{"compound": "LiMn2TiO6", "space_group": "P1", "method": "r2SCAN+U", "E_form [eV atom⁻¹]": -2.4}
{"compound": "Sr5MgN2Sb2", "space_group": "I4/mmm, #139", "method": "r2SCAN meta-GGA", "E_form [eV atom⁻¹]": -1.1}
{"compound": "K3LiMgAlSbAs2", "space_group": "Ibam, #72", "method": "r2SCAN+rVV10", "E_form [eV atom⁻¹]": -0.8}
{"compound": "TaCrGaC", "space_group": "P-3m1, #164", "method": "r2SCAN meta-GGA", "E_form [eV atom⁻¹]": -0.3}